DFT results

Compound & Symmetry & Functional & Result \\
\hline
Sc7Pd39BeAlSn8 & Imm2 & DFT-r2SCAN & total spin moment 0.00 μB per formula unit \\
TiCo6Si6 & P6/mmm & DFT (LDA) & net magnetic moment 0.00 μB/formula unit \\